When monoclinic TlMnCr₂O₈ [C2/m, monoclinic] is calculated with r2SCAN with spin–orbit coupling, the magnetocrystalline anisotropy constant is 0.67 MJ/m³ and the magnetocrystalline anisotropy energy is 0.79 meV per magnetic atom.

When rhombohedral Cr₄GeSe₈ [R3̄m, rhombohedral] is calculated with r2SCAN with spin–orbit coupling, the magnetocrystalline anisotropy constant is -1.48 MJ/m³, the magnetocrystalline anisotropy energy is -0.66 meV per magnetic atom and the spin magnetization μ₀M is 0.42 T.

When tetragonal ThMn₂Si₂ [I4/mmm, tetragonal] is calculated with r2SCAN with spin–orbit coupling, the magnetocrystalline anisotropy constant is 1.80 MJ/m³ and the magnetocrystalline anisotropy energy is 0.50 meV per magnetic atom.

When orthorhombic MnFe₃B₄ [Pmm2, orthorhombic] is calculated with r2SCAN with spin–orbit coupling, the magnetocrystalline anisotropy constant is 0.38 MJ/m³, the magnetocrystalline anisotropy energy is 0.039 meV per magnetic atom, the magnetocrystalline anisotropy field μ₀H_A is 0.65 T, the dimensionless magnetic hardness (κ) is 0.47, the theoretical (BH)_max is 427 kJ/m³ and the spin magnetization μ₀M is 1.48 T.